{"compound": "AuCuIn2Bi4", "space_group": "P3m1", "method": "PET-MAD-S 1.6 (machine-learned potential)", "unit-cell volume [Å³]": 219.0, "number of formula units Z": 1}
{"compound": "NbSiC₂", "space_group": "P3m1", "method": "DFT (PBEsol)", "unit cell volume (Z = 2) [Å³]": 96.77, "volume per atom [Å³]": 12.10}
{"compound": "ZrPtS₄", "space_group": "P2/c", "method": "r2SCAN+D3(BJ)", "conventional cell volume [Å³]": 255.0, "number of formula units Z": 2}
{"compound": "Li₂FeCr(PO₄)₂", "space_group": "P2₁/m", "method": "r2SCAN+U", "unit cell volume (28 atoms) [Å³]": 295.7}
{"compound": "spinel Zr₃N₄", "method": "DFT (PBEsol)", "cell volume V (56 atoms) [Å³]": 749.0}
{"compound": "CoGe₂", "space_group": "Fm-3m", "method": "DFT (r2SCAN)", "unit-cell volume (12 atoms) [Å³]": 175.7, "volume per atom [Å³]": 14.64}
{"compound": "TaNiB₂", "space_group": "Cmcm", "method": "DFT (PBEsol)", "unit cell volume (16 atoms) [Å³]": 149.3, "volume per atom [Å³]": 9.330}
{"compound": "Cs₂B₆H₆", "space_group": "Fm-3m", "method": "DFT (r2SCAN)", "unit cell volume [Å³]": 878.1, "number of formula units Z": 4}
{"compound": "TaVS₅", "space_group": "I4mm", "method": "PET-OMat-S (machine-learned potential)", "cell volume V (Z = 2) [Å³]": 450.0}
{"compound": "ScRhGa₅", "space_group": "P4/mmm", "method": "PET-OMat-S (machine-learned potential)", "conventional cell volume (7 atoms) [Å³]": 121.8}
{"compound": "LiIrF₆", "space_group": "R-3m", "method": "SevenNet-0 (machine-learned potential)", "cell volume (hexagonal axes, Z = 3) [Å³]": 324.5}
{"compound": "Ba₂SrMg", "space_group": "P4/mmm", "method": "DFT (PBEsol)", "unit cell volume (Z = 1) [Å³]": 191.3}
{"compound": "In3GaP4", "space_group": "P-43m", "method": "PET-OMAD-S (machine-learned potential)", "unit cell volume [Å³]": 192.2, "number of atoms in the cell": 8}
{"compound": "YIrSi", "space_group": "P-6m2", "method": "DFT (r2SCAN)", "conventional cell volume [Å³]": 59.49, "number of atoms in the cell": 3}
{"compound": "TaNi₅Te₂", "space_group": "I4/mmm", "method": "r2SCAN+rVV10", "conventional cell volume [Å³]": 260.8, "number of atoms in the cell": 16}
{"compound": "CaY₂GaO", "space_group": "P4/mmm", "method": "DFT (PBEsol)", "conventional cell volume [Å³]": 100.9, "number of formula units Z": 1}